Simulation summary

MgRh4Al3 (P4/mmm) by r²SCAN -> theoretical density 7.94 g/cm^3, E_compound − E_competing phases -4 meV atom⁻¹, density of states at the Fermi energy 0.17 per eV per atom
lead lutetium oxide (PbLu2O2) (I4/mmm) by r2SCAN+rVV10 -> net magnetization 0.0 Bohr magnetons per atom
AlB2-type LuB2 (P6/mmm) by DFT-LDA -> mean density of states in a window of roughly ±0.2 eV centred on E_F 0.288 states/eV per atom, Fermi velocity averaged over the Fermi surface 6.888 10⁵ m/s, modulus of rigidity (Hill average) 193.9 GPa, Hill Young's modulus E_H 439.8 GPa, elastic stiffness c11 474.9 GPa, elastic stiffness c12 54.09 GPa
sodium lead gadolinium telluride (NaPb2GdTe4) (I4/mmm) by r²SCAN -> calculated E_gap 1.4 eV
Cs2Au3P2H (R-3m) by r2SCAN+rVV10 -> atomic volume 28 Å3/atom
KVOF4 (Pna2_1) by r²SCAN -> ΔE_f -3.0 eV/atom
intermetallic Au3Cu (Pm-3m) by GGA-PBEsol -> ΔE_f 0.0 eV/atom [expt.: Au3Cu (phase not stated): formation enthalpy = -16.1 kJ/mol (298 K)]
intermetallic NaBa2Cd2Bi4 (Cmce) by r²SCAN -> theoretical density 7.58 g/cm^3, E_compound − E_competing phases 39 meV atom⁻¹, atomization energy per atom 2.45 eV/atom, density of states at the Fermi energy 0.64 per eV per atom
hafnium niobium boride (HfNb3B8) (P6/mmm) by PET-OMAD-S (machine-learned potential) -> atomic volume 9 Å3/atom
lithium tin selenide (LiSnSe2) (I4_1/amd) by r2SCAN+rVV10 -> net magnetization 0.0 Bohr magnetons per atom
lithium copper vanadium sulfide (LiCu2VS4) (P-42m), temperature: 300 by Boltzmann equation in PET-MAD, on a structure that the potential relaxed and DFT didn't -> wave-like tunneling fraction of κ_L at 300 K from the Boltzmann transport equation with a machine learning potential 3 %, relative contribution of four-phonon processes to the scattering of heat-carrying modes at 300 K, from the Boltzmann transport equation with a machine-learned potential 16 %, phonon mean-free-path at a normalised accumulated thermal conductivity of 0.5 at 300 K (Peierls–Boltzmann equation, ML interatomic potential) 38.8 nm
calcium aluminum selenide (CaAl2Se4) (Cccm) by r²SCAN -> K_0 38 GPa